Simulation summary

At the r2SCAN+rVV10 level, CaBi2O4 (I4/mmm, No. 139) shows a unit-cell volume of 231.7 Å³ and a number of atoms in the cell of 14.
According to PBE, LaRu2Si2 (I4/mmm) has a unit-cell volume (Z = 2) of 180.7 Å³ and a volume per atom of 18.07 Å³.